Formula & Symmetry & Theory & Total magnetic moment per formula unit [μB] \\
\hline
CsAsS2O8 & P1 & r2SCAN+rVV10 & 0.00 \\
BaAg2S2 & P-3m1 & r2SCAN+rVV10 & 0.00 \\